Computed values

C4HfVW2 (P4/mmm, No. 123) was studied in r²SCAN+SOC, where its calculated band gap equals 0.00 eV.
Within r²SCAN+rVV10, tetragonal yttrium disilicide (001) deposited on hexagonal molybdenum disulfide (0001) (remark: this method failed a lab check: work of separation) is found to have a work of separation of 0.35 J/m².
Within r²SCAN+rVV10, AlBa3ClS4 (Pnma, No. 62) (T = 300 K) is found to have a frequency below which heat is carried (50%) of 32 cm-1 and a frequency below which heat is carried (90%) of 92 cm-1.
Within PBEsol, BiCl6InK2 (R3, No. 146) is found to have a lowest optical phonon at the zone centre (negative if imaginary) of 51.51 cm⁻¹, a mean electronic relative permittivity of 3.834 and a long-wavelength refractive index (mean over directions) of 1.958.
Within r2SCAN, the (001) surface plane of AuCd-type IrMo is found to have a surface energy of 2.62 J/m2.
Within r2SCAN, La2PdZnAs2O2 (P-4m2) (+1.6% uniaxial strain along [100]) is found to have a lattice constant c of 8.811 Å, a density of 6.941 g/cm³, a mean distance to the nearest neighbour of 2.455 Å, a shortest distance from As to its first shell of neighbours of 2.528 Å and a longest distance from As to its first shell of neighbours of 2.546 Å.
Within r2SCAN, DyRhSn (P-62m, No. 189) is found to have a mean interband ε2 from 800 to 2500 nm of 20.
Within r2SCAN, Mg2O4Si (I-42d, No. 122) is found to have a mean Bader charge (Mg) of 1.76 e, a mean Bader charge (Si) of 3.31 e and a mean Bader charge (O) of -1.71 e.